When ZrFe4Co6Au [P4/mmm] is calculated with DFT (PBE), the cell volume V is 151.7 Å³ and the number of formula units Z is 1.
When bcc rubidium is calculated with r2SCAN+rVV10, the unit cell volume (2 atoms) is 183.6 Å³.
When WMoO5 [Amm2] is calculated with DFT (PBEsol), the cell volume V is 183.5 Å³ and the number of atoms in the cell is 14.
We ran r2SCAN meta-GGA on Sn3Ti4Hf2N3 [C2/c] and found that its unit cell volume is 726.7 Å³ and its number of formula units Z is 4.
We ran r2SCAN meta-GGA on MnSr2OS3 [Cmc21] and found that its unit-cell volume (Z = 8) is 1319 Å³.
When Sc2SeI4 [I4/mmm] is calculated with DFT-LDA, the cell volume V (14 atoms) is 387.4 Å³.
When SnHgAg2Te4 [I-4] is calculated with r2SCAN+rVV10, the conventional cell volume is 533.4 Å³, the number of formula units Z is 2 and the volume per atom is 33.34 Å³.
We ran r2SCAN+U on MnV2O5 [C2/c] and found that its unit cell volume is 372.2 Å³ and its number of atoms in the cell is 32.